Simulation summary

With r2SCAN, we obtain for GdZrIr4 (F-43m, No. 216) a net magnetic moment μ of 1.2 μB/atom.
With PBE, we obtain for SrLuF5 (C2/c, No. 15) a net magnetic moment μ of 0.0 μB/atom.
With HSE06, we obtain for the (10-10) chromic fluoride surface (R-3c, No. 167) (7.1 Å slab) a net magnetic moment μ of 0.8 μB/atom.
Calculations on TiNbC (R3m, No. 160) with r2SCAN yield a net magnetic moment μ of 0.0 μB/atom.
With r²SCAN+rVV10, we obtain for SnHPO3·H2O (P1, No. 1) a net magnetic moment μ of 0.0 μB/atom.
Calculations on tantalum diarsenide (C2/m, No. 12) with r²SCAN+rVV10 yield a net magnetic moment μ of 0.0 μB/atom.
With vdW-DF3-opt2, we obtain for BiMgO2Br (P2_1/m, No. 11) a net magnetic moment μ of 0.0 μB/atom.
Calculations on Ru2P (Fm-3m) with PBEsol yield a net magnetic moment μ of 0.0 μB/atom.
With rev-vdW-DF2, we obtain for CaBiI (P4/nmm, No. 129) a net magnetic moment μ of 0.0 μB/atom.
Calculations on argentic oxide (Pm-3m, No. 221) with r2SCAN yield a net magnetic moment μ of 0.0 μB/atom.
Calculations on Ti2TcPt (Fm-3m, No. 225) with r2SCAN yield a net magnetic moment μ of 0.0 μB/atom.
With PBE, we obtain for LaIr2BeB (Fdd2, No. 43) a net magnetic moment μ of 0.0 μB/atom.
With PBEsol, we obtain for NbOs (P4/mmm) a net magnetic moment μ of 0.0 μB/atom.
With r²SCAN+rVV10, we obtain for BaCuBr3 (Ama2, No. 40) a net magnetic moment μ of 0.0 μB/atom.
With r2SCAN, we obtain for Rb2B11C (P4mm, No. 99) a net magnetic moment μ of 0.0 μB/atom.
Calculations on V3Re6Be2Al (Immm, No. 71) with r2SCAN yield a net magnetic moment μ of 0.0 μB/atom.
With r2SCAN, we obtain for BaLu2PtO5 (P4/mbm, No. 127) a net magnetic moment μ of 0.0 μB/atom.
Calculations on TlBr (Cmcm) with r²SCAN+rVV10 yield a net magnetic moment μ of 0.0 μB/atom.
Calculations on AgBi2Se3Cl (P2_1/m, No. 11) with r²SCAN+rVV10 yield a net magnetic moment μ of 0.0 μB/atom.
Calculations on PbGa2O4 (Ama2) with r2SCAN yield a net magnetic moment μ of 0.0 μB/atom.
With PBEsol, we obtain for Li2ZnGa (F-43m) a net magnetic moment μ of 0.0 μB/atom.
Calculations on LiBe2BS4 (I-4, No. 82) with r2SCAN yield a net magnetic moment μ of 0.0 μB/atom.
Calculations on MnPt5Ni6 (P4/mmm, No. 123) (biaxial ε∥ = +1%, (001) plane) with r2SCAN yield a net magnetic moment μ of 0.9 μB/atom.
Calculations on zinc-blende ZnSe (F-43m) with r²SCAN+rVV10 yield a net magnetic moment μ of 0.0 μB/atom.
With r²SCAN+D4, we obtain for YTeI (C2/m, No. 12) a net magnetic moment μ of 0.0 μB/atom.
With r2SCAN, we obtain for W2Pt6In2P (P4/mmm) a net magnetic moment μ of 0.0 μB/atom.
With r2SCAN, we obtain for BaLa2S4 (Cc, No. 9) a net magnetic moment μ of 0.0 μB/atom.
With r²SCAN+U, we obtain for Ba2VO4 (P2_1/c, No. 14) (remark: the magnetic order is undecided) a net magnetic moment μ of 0.0 μB/atom.
Calculations on NbO2I (Pnma, No. 62) with PBE yield a net magnetic moment μ of 0.0 μB/atom.
With PBE, we obtain for Cr2AlB2 MAB phase a net magnetic moment μ of 0.0 μB/atom.
With r²SCAN+U, we obtain for Sr2NiUO6 (C2/m, No. 12) a net magnetic moment μ of 0.0 μB/atom.
Calculations on LiBC3 (Pmm2) with r2SCAN yield a net magnetic moment μ of 0.0 μB/atom.